{"compound": "Ba2Au2Zn15", "space_group": "R-3m, rhombohedral", "method": "r2SCAN meta-GGA", "colour CIELAB (L*)": 87, "colour CIELAB (a*)": -1, "colour CIELAB (b*)": 0.00, "colour CIELAB (C*)": 1}
{"compound": "TiVS2", "space_group": "Pmma, orthorhombic", "method": "r2SCAN meta-GGA", "mean field temperature [K]": 805, "magnon bandwidth [meV]": 358, "fastest magnon speed [km/s]": 130}
{"compound": "amorphous Zr2Al2O7", "system": "Ce on Zr's site", "method": "HSE06 hybrid DFT", "remark": "this method missed its lab check; a learned potential made the glass; only 2 of 6 sites gave a value", "standard deviation over sites of the vertical level above valence band (charge +1 to 0) [eV]": 0.28}
{"compound": "Fr2LiInAs2", "space_group": "Ibam, orthorhombic", "method": "r2SCAN+rVV10", "nearest neighbours (In–As) [Å]": 2.71, "nearest neighbours (Li–As) [Å]": 2.82, "nearest neighbours (Fr–As) [Å]": 3.65}
{"compound": "Ru3Si", "space_group": "Fm-3m, cubic", "method": "DFT (PBEsol)", "density of states within about 0.2 eV of the Fermi level [states/eV per atom]": 1.352, "mean Fermi velocity [10⁵ m/s]": 2.405, "spin polarisation near the Fermi level [%]": 7.25, "largest spin moment on one atom [μB]": 0.923}
{"compound": "NiWO4 (nickel tungstate)", "space_group": "P2/c, monoclinic", "method": "Boltzmann equation in r2SCAN+U", "remark": "without scattering by spins", "ratio of the best direction's lattice thermal conductivity to the worst's at 300 K by the Boltzmann equation in r2SCAN+U": 1.79, "lattice thermal conductivity in its worst direction at 300 K by the Boltzmann equation in r2SCAN+U [W/(m K)]": 6.89, "mean lattice thermal conductivity in r2SCAN+U at 300 K [W/(m K)]": 9.22}
{"compound": "Nd2Ru2O7 (neodymium ruthenate)", "space_group": "Fd-3m, cubic", "method": "r2SCAN meta-GGA", "mean on site force constant (Nd) [N/m]": 212, "mean on site force constant (Ru) [N/m]": 396, "mean on site force constant (O) [N/m]": 183}
{"compound": "MgGa2", "space_group": "Cmmm, orthorhombic", "method": "r2SCAN meta-GGA", "resistivity times mean free path along worst axis [×10⁻¹⁶ Ω m²]": 8.84}